Simulation summary

- orthorhombic Ir2Co3Rh [Pmm2]: PBEsol+DMFT electronic heat capacity coefficient γ 48.024 mJ/(mol K²)
- orthorhombic Sc6Rh5Ir [Cmmm]: DFT (r2SCAN) energy above hull 2 meV/atom, cohesive energy 5.96 eV/atom, states at Fermi level 0.26 per eV per atom, unenhanced Sommerfeld coefficient 7.3 mJ/(mol K²), density 8.17 g/cm³, formation energy with spin-orbit coupling -1.080 eV/atom
- monoclinic K2ThNpTe4 [P2/m]: r2SCAN+rVV10 cohesive energy 4.29 eV/atom, states at Fermi level 0.56 per eV per atom, unenhanced Sommerfeld coefficient 10.56 mJ/(mol K²), density 6.07 g/cm³, formation energy with spin-orbit coupling -1.373 eV/atom
- tetragonal Sr2Pt4CuSb3 [P-4m2]: DFT (r2SCAN) energy above hull 5 meV/atom, cohesive energy 4.58 eV/atom, states at Fermi level 0.38 per eV per atom, unenhanced Sommerfeld coefficient 9.1 mJ/(mol K²), density 10.42 g/cm³, formation energy with spin-orbit coupling -0.762 eV/atom
- rhombohedral La2IrNi [R3m]: PBEsol+DMFT electronic heat capacity coefficient γ 10.096 mJ/(mol K²)
- tetragonal V2Fe5SiB2 [P4/mbm]: DFT (r2SCAN) energy above hull 184 meV/atom, cohesive energy 5.25 eV/atom, states at Fermi level 0.28 per eV per atom, unenhanced Sommerfeld coefficient 6.6 mJ/(mol K²), density 7.39 g/cm³
- KBa2Os3O12 [R-3m]: DFT (r2SCAN) energy above hull 19 meV/atom, cohesive energy 5.25 eV/atom, states at Fermi level 0.10 per eV per atom, unenhanced Sommerfeld coefficient 4.3 mJ/(mol K²), density 7.01 g/cm³, formation energy with spin-orbit coupling -1.732 eV/atom
- monoclinic Pd4SnSi3 [Pm]: DFT (r2SCAN) energy above hull 48 meV/atom, cohesive energy 4.67 eV/atom, states at Fermi level 0.26 per eV per atom, unenhanced Sommerfeld coefficient 4.88 mJ/(mol K²), density 8.15 g/cm³, formation energy with spin-orbit coupling -0.461 eV/atom
- orthorhombic Ca2Pd3Sn5 [Cmc2_1]: DFT (r2SCAN) energy above hull 0.0 meV/atom, cohesive energy 3.94 eV/atom, states at Fermi level 0.29 per eV per atom, unenhanced Sommerfeld coefficient 6.9 mJ/(mol K²), density 7.42 g/cm³, formation energy with spin-orbit coupling -0.657 eV/atom
- trigonal LaScPd2Ga2 [P-3m1]: PBEsol+DMFT electronic heat capacity coefficient γ 11.562 mJ/(mol K²)
- 85.2La2O3·14.8HfO2 glass: r2SCAN+rVV10 (remark: a learned potential made the glass) vibrational entropy at 300 K 3.22 k_B per atom, zero-point energy 48.2 meV/atom
- monoclinic SrBON [P2_1/c]: DFT (r2SCAN) vibrational entropy (50 K) 5.2 J/(mol K), vibrational entropy (100 K) 19.2 J/(mol K), vibrational entropy (200 K) 46.8 J/(mol K), vibrational entropy (298 K) 69.2 J/(mol K), vibrational entropy (600 K) 121.2 J/(mol K), vibrational entropy (1000 K) 166.8 J/(mol K)
- orthorhombic FeNiZn4CdAg [Pmm2], superlattice period 2 + 2: PBEsol+DMFT electronic heat capacity coefficient γ 59.152 mJ/(mol K²)
- tetragonal TiW2Rh9 [P4/mmm]: DFT (r2SCAN) energy above hull 5 meV/atom, cohesive energy 6.21 eV/atom, states at Fermi level 0.49 per eV per atom, unenhanced Sommerfeld coefficient 13.8 mJ/(mol K²), density 13.22 g/cm³, formation energy with spin-orbit coupling -0.406 eV/atom
- rhombohedral SrLa2Co [R-3m]: DFT (r2SCAN) energy above hull 97 meV/atom, cohesive energy 3.54 eV/atom, states at Fermi level 0.77 per eV per atom, unenhanced Sommerfeld coefficient 7.20 mJ/(mol K²), density 4.74 g/cm³
- Ti2TaW6 [C2/m]: PBEsol+DMFT electronic heat capacity coefficient γ 20.574 mJ/(mol K²)
- tetragonal Zr5Co2Bi [I4/mcm]: DFT (r2SCAN) energy above hull 89 meV/atom, cohesive energy 5.28 eV/atom, states at Fermi level 0.97 per eV per atom, unenhanced Sommerfeld coefficient 18.32 mJ/(mol K²), density 7.90 g/cm³, formation energy with spin-orbit coupling -0.241 eV/atom
- monoclinic CaMg11Al [C2/m]: DFT (r2SCAN) energy above hull 29 meV/atom, cohesive energy 1.91 eV/atom, states at Fermi level 0.39 per eV per atom, unenhanced Sommerfeld coefficient 12.0 mJ/(mol K²), density 1.81 g/cm³
- orthorhombic CaMgAuAl [Amm2]: DFT (r2SCAN) energy above hull 15 meV/atom, cohesive energy 3.27 eV/atom, states at Fermi level 0.35 per eV per atom, unenhanced Sommerfeld coefficient 3.28 mJ/(mol K²), density 5.47 g/cm³, formation energy with spin-orbit coupling -0.594 eV/atom
- LaCuZn [P-6m2]: DFT (r2SCAN) energy above hull 20 meV/atom, cohesive energy 3.38 eV/atom, states at Fermi level 0.78 per eV per atom, unenhanced Sommerfeld coefficient 5.49 mJ/(mol K²), density 6.86 g/cm³
- Ti2NbFe [Cmmm]: PBEsol+DMFT electronic heat capacity coefficient γ 9.464 mJ/(mol K²)
- orthorhombic YRuIr [Imma]: PBEsol+DMFT electronic heat capacity coefficient γ 9.183 mJ/(mol K²)
- cubic Gd3Ni6Al2 [Im-3m]: DFT (r2SCAN) energy above hull 0.0 meV/atom, cohesive energy 4.77 eV/atom, states at Fermi level 0.38 per eV per atom, unenhanced Sommerfeld coefficient 9.7 mJ/(mol K²), density 8.23 g/cm³
- AgHgBeInTe4 [I-4]: a learned potential, harmonic, on a structure that the potential relaxed and DFT didn't ratio of the lowest phonon gap's upper edge to its lower (1 if there is no gap) by a learned potential 2.29, zero-point energy by a learned potential 26.6 meV per atom, vibrational entropy at 298 K by a learned potential 341.6 J/(mol K)
- CoGaSn [F-43m]: PBEsol+DMFT electronic heat capacity coefficient γ 6.009 mJ/(mol K²)
- In10Ge38Se52 glass: r2SCAN+rVV10 (remark: a learned potential made the glass) vibrational entropy at 300 K 4.93 k_B per atom, zero-point energy 25.3 meV/atom
- Fe3Co5 [Cmmm]: DFT (r2SCAN) energy above hull 15 meV/atom, cohesive energy 4.85 eV/atom, states at Fermi level 0.68 per eV per atom, unenhanced Sommerfeld coefficient 12.72 mJ/(mol K²), density 8.49 g/cm³
- orthorhombic Fe5Ir [Cmmm]: DFT (r2SCAN) energy above hull 2 meV/atom, cohesive energy 5.19 eV/atom, states at Fermi level 0.47 per eV per atom, unenhanced Sommerfeld coefficient 6.72 mJ/(mol K²), density 10.55 g/cm³, formation energy with spin-orbit coupling -0.120 eV/atom
- tetragonal platinum monoxide (PtO): DFT (PBEsol) entropy at 298.15 K 44.04 J/(mol K)
- YRhIr2B2 [Cmmm]: DFT (r2SCAN) energy above hull 18 meV/atom, cohesive energy 6.80 eV/atom, states at Fermi level 0.32 per eV per atom, unenhanced Sommerfeld coefficient 4.56 mJ/(mol K²), density 12.47 g/cm³, formation energy with spin-orbit coupling -0.757 eV/atom
- cubic VCo2Al [Fm-3m]: PBEsol+DMFT electronic heat capacity coefficient γ 37.280 mJ/(mol K²)
- trigonal InAl2PAs2 [P3m1]: PET-OMAD-S (machine-learned potential) entropy at 298.15 K 180.54 J/(mol K)